With DFT (r2SCAN), we obtain for the (011) Rh6Zn5Si surface (space group Immm) (half a plane of Zn termination above Rh, Zn and Rh) a surface energy of 2.1 J/m2.
Calculations on the (311) MgCr2Te4 surface (space group Fd-3m) with DFT (r2SCAN) (remark: may be polar) yield a surface energy of 0.6 J/m2.
With DFT (r2SCAN), we obtain for the (01-12) Zr2Fe3Co surface (space group R-3m) a surface energy of 2.5 J/m2.
Calculations on the (100) ReCd11As24 surface (space group C222) with DFT (r2SCAN) yield a surface energy of 0.5 J/m2.
With MEAM (force field), we obtain for the (110) V5Pd surface (space group C2/m) (11.4 Å film) a surface energy of 2.5 J/m2.
Calculations on the (100) La2Zn2In surface (space group P4/mbm) (7.2 Å film) with hybrid DFT (HSE06) (remark: doubtful: it includes the strain energy of another functional's geometry) yield a surface energy of 0.9 J/m2.
Calculations on the (11-2) Ba3PdIn2 surface (space group C2/c) with DFT (r2SCAN) yield a surface energy of 0.5 J/m2.
With DFT (r2SCAN), we obtain for the (10-10) RbGe3NbO9 surface (space group P-6c2) (remark: may be polar) a surface energy of 1.2 J/m2.